Calculated properties

In3GaP4 in Pmm2 by r²SCAN+D3(BJ)-ATM → volume of the conventional unit cell 192.2 Å³, number of formula units Z 1, volume per atom 24.03 Å³
SrGeS3 in Pm-3m by vdW-DF2 → unit cell volume 126.8 Å³, number of atoms in the cell 5
AgCuF6 in P312 by DFT (PBEsol) → volume of the unit cell 95.98 Å³, number of formula units Z 1
TmPd2Si2 in I4/mmm by DFT (PBE) → unit cell volume (Z = 2) 169.4 Å³
Cs2HgGeCl6 in Amm2 by DFT (PBEsol) → cell volume (Z = 2) 586.9 Å³
TiRu5 in Cmmm by DFT (PBEsol) → unit cell volume (Z = 2) 165.1 Å³
AlP2N3 in P3m1 by PBE+D3(BJ) → unit cell volume (12 atoms) 129.3 Å³
Pt2CuAl in P4/mmm by r²SCAN+SOC → unit cell volume 54.90 Å³, number of atoms in the cell 4, volume per atom 13.73 Å³
Rb3Al2GaBi3H3 in R3 by HSE06 hybrid DFT → unit cell volume (hexagonal axes) 1018 Å³, number of atoms in the cell 36
tetragonal LaSeF by DFT (PBEsol) → volume of the unit cell 119.4 Å³, number of formula units Z 2
AgCuMnSiTe4 in I-4 by HSEsol → cell volume (Z = 2) 451.7 Å³, volume per atom 28.23 Å³
Ba2PbB6O12 in R-3 by r2SCAN meta-GGA → cell volume V (hexagonal axes) 844.8 Å³, number of atoms in the cell 63
NaCl-type ErS by DFT (PBEsol) → unit-cell volume 156.2 Å³, number of formula units Z 4
Ca2NiGa3Al4 in P-4m2 by r2SCAN meta-GGA → volume of the conventional unit cell (10 atoms) 188.9 Å³, volume per atom 18.89 Å³
HfSnO4 in P-4m2 by DFT (PBEsol) → unit cell volume 67.09 Å³, number of atoms in the cell 6
bcc In by r²SCAN+D3(BJ) → unit cell volume (2 atoms) 51.40 Å³
C1b MnPtSn by DFT (PBEsol) → unit cell volume 229.2 Å³, number of atoms in the cell 12
La6AsSe3S2 in C2/m by r²SCAN+rVV10 → unit-cell volume 656.9 Å³, number of atoms in the cell 24
ScAl2Ga6 in P6/mmm by DFT (PBEsol) → unit-cell volume (9 atoms) 154.7 Å³
Ba2PdAu6Si in R-3m by SevenNet-l3i5 (machine-learned potential) → conventional cell volume (hexagonal axes) 746.2 Å³, number of atoms in the cell 30
RbCrF3 in Pm-3m by r2SCAN meta-GGA → cell volume (Z = 1) 73.25 Å³
Sc2Rh4ZnPb in R-3m by HSEsol → unit-cell volume (hexagonal axes, Z = 3) 369.9 Å³, volume per atom 15.41 Å³
CaCuCo2F8 in Cmmm by r²SCAN+U → unit cell volume (Z = 2) 304.3 Å³
AgNaIn2Te4 in I-42m by PET-OMat-S (machine-learned potential) → conventional cell volume 593.7 Å³, number of atoms in the cell 16